Simulation summary

[DFT-LDA] TiVB2 (Pmc21), 2 + 2 superlattice (remark: doubtful: it includes the strain energy of another functional's geometry): formation energy from the elements = -0.91 eV atom⁻¹
[DFT (PBEsol)] CuScAlSe₂Te₂ (C2, monoclinic): DOS within ~0.2 eV of E_F = 0.190 states/eV per atom
[r2SCAN+rVV10] TlGdS2 (R-3m): Weiss temperature = -17 K
[r2SCAN meta-GGA] CaTiTeO6 (P-31c): average phonon frequency of the Ca atoms = 194 cm⁻¹, average phonon frequency of the Ti atoms = 310 cm⁻¹, average phonon frequency of the Te atoms = 248 cm⁻¹, average phonon frequency of the O atoms = 461 cm⁻¹
[r2SCAN+rVV10] La₄PNTe₂ (P2/m, monoclinic): La 5d PDOS at E_F (states/eV/La atom) = 0.66, La 4f PDOS at E_F (states/eV/La atom) = 0.081, P 3p PDOS at E_F (states/eV/P atom) = 0.064, N 2p PDOS at E_F (states/eV/N atom) = 0.042, Te 5s PDOS at E_F (states/eV/Te atom) = 0.002, Te 5p PDOS at E_F (states/eV/Te atom) = 0.085
[HSE06 hybrid DFT] CdAl₄As₄S (R3m, rhombohedral), -1% biaxial strain in the (10-10) plane: computed bandgap energy = 2.17 eV
[r2SCAN meta-GGA] FeNiPt₄Ga₂ (P4/mmm, tetragonal): Fe magnetic moment = 3.30 Bohr magnetons, Ni magnetic moment = -0.80 Bohr magnetons, Pt magnetic moment = 0.05 Bohr magnetons
[PET-OMat-S (machine-learned potential)] GeC (P-4m2) (remark: doubtful: it relaxed to a cell whose proportions differ from the given one's by over 8%): cell volume per atom = 12.6 Å3/atom
[r2SCAN meta-GGA] Ba₂AuGa₄Ge₃ (P4̄m2, tetragonal): Ba 5d PDOS at E_F (states/eV/Ba atom) = 0.38, Au 5d PDOS at E_F (states/eV/Au atom) = 0.082, Ga 4s PDOS at E_F (states/eV/Ga atom) = 0.11, Ga 4p PDOS at E_F (states/eV/Ga atom) = 0.28, Ge 4s PDOS at E_F (states/eV/Ge atom) = 0.068, Ge 4p PDOS at E_F (states/eV/Ge atom) = 0.23
[r2SCAN meta-GGA] YCo₂NiGa₄ (R3̄m, rhombohedral): maximum integrated spin magnetization within an atomic sphere = 1.26 Bohr magnetons
[r2SCAN meta-GGA] ScPt₇ (Cmmm, orthorhombic): modulus of rigidity = 87 GPa, E-modulus = 233 GPa
[r2SCAN+rVV10] C₆H₁₃FO₅ (P2₁, monoclinic): hole mass m_h at 15 degrees from [101] = 3.0 m₀, hole mass m_h at 24 degrees from [101̄] = 9.9 m₀, hole mass along the b-axis = 30 m₀
[r2SCAN meta-GGA] Ca3Ni2Si3 (Cmcm): imaginary part of the dielectric constant due to interband transitions at 0.5 eV = 50, imaginary part of the dielectric constant due to interband transitions at 0.75 eV = 25, imaginary part of the dielectric constant due to interband transitions at 1 eV = 21, imaginary part of the dielectric constant due to interband transitions at 1.25 eV = 17, imaginary part of the dielectric constant due to interband transitions at 1.5 eV = 14, imaginary part of the dielectric constant due to interband transitions at 2 eV = 11
[r2SCAN, against HSE06's band edges] beryllium diphosphide (C2/c, monoclinic), Fe_P: acceptor level above the VBM = 1.33 eV, deepest defect level measured from the nearest band edge = 0.33 eV
[a hydrogen-like model (on r2SCAN's band mass)] GeSi7 (P-43m), interstitial Sn (remark: a hydrogen-like estimate): donor level below the CBM (DD-RSH-CAM) = 0.03 eV, deepest defect level from the nearest band edge (DD-RSH-CAM) = 0.13 eV
[r2SCAN+SOC] silver plumbite (C2/c, monoclinic): bandgap (r2SCAN, SOC included) = 1.51 eV
[r2SCAN meta-GGA] ReIr2 (Cmcm): v_F (rms) = 6.05 10⁵ m/s, Drude plasma frequency for E ∥ a = 7.49 eV, ω_p,b = 3.91 eV, c-axis plasma frequency = 5.58 eV
[r2SCAN meta-GGA] copper(II) uranate (P2₁/c, monoclinic): shortest U–O distance = 1.90 Å, shortest Cu–O distance = 1.93 Å
[HSE06 hybrid DFT] Ba2GeTe4 (Ama2): computed minimum direct band gap = 1.46 eV, computed band gap with SOC = 1.07 eV, computed direct gap E_g,dir with spin-orbit coupling included = 1.41 eV
[r2SCAN meta-GGA] AcMoO₄Br (C2/m, monoclinic): Bader volume averaged over Ac sites = 22.4 Å³, Bader volume averaged over Mo sites = 11.2 Å³, Bader volume averaged over O sites = 18.1 Å³, Bader volume averaged over Br sites = 40.1 Å³
[r2SCAN+SOC] YCuHfS4 (Imma) (remark: The undoped crystal's own electrons and holes change the coefficient by 10 μV/K or more up to 10¹⁹ per cm³ at 600 K and up to 10²⁰ at 900 K, and the second set's often at heavier doping and lower temperature too. Those values, of which some even have their sign reversed, hang on the gap, and on giving electrons and holes the same relaxation time. r2SCAN usually makes a gap too narrow. HSE06 gives these bands a gap of 0.99 eV): relaxation-time-normalized electrical conductivity of the undoped crystal parallel to the c axis at 300 K = 0.0053 ×10¹⁸ per Ω m s, relaxation-time-normalized electrical conductivity of the undoped crystal parallel to the c axis at 600 K = 0.20 ×10¹⁸ per Ω m s, relaxation-time-normalized electrical conductivity of the undoped crystal parallel to the c axis at 900 K = 0.85 ×10¹⁸ per Ω m s
[r2SCAN meta-GGA] Ca₅Ge₃O₁₁ (P1̄, triclinic), (100)-oriented surface, terminated by 2 O, with Ca (out of CaGe), Ge (out of CaGe) and 2 O beneath: offset of occupied surface levels above the VB edge = 0.21 eV, unoccupied surface-state position below the conduction band edge = 0.12 eV, half the trace of the surface stress tensor (tensile positive) = 0.4 N/m
[r2SCAN meta-GGA] CaZn₃O₄ (Cm, monoclinic): constant-volume specific heat capacity at 298 K = 0.538 J/(g K)
[r2SCAN meta-GGA] Y3GaC3 (Pmma): modulus of rigidity = 54.4 GPa, E-modulus = 135 GPa, Poisson's ratio = 0.24, volumetric mass density = 4.98 g/cc, bulk modulus B = 87.1 GPa, universal anisotropy = 0.15